Computed values

Formula & Space group & Functional & Remark & Result \\
\hline
monoclinic C$_{6}$H$_{8}$Cl$_{2}$N$_{2}$Pt & P2/c, No. 13 & GGA-PBEsol & doubtful & reciprocal of the direction-averaged inverse hole effective mass 0.632 m₀ \\
orthorhombic Ca$_{4}$Ge$_{3}$In & Pmm2, No. 25 & r²SCAN & - & smallest germanium–germanium separation d$_{min}$ 2.63 Å; minimum In–Ge interatomic distance 2.72 Å; minimum Ca–Ge interatomic distance 3.08 Å \\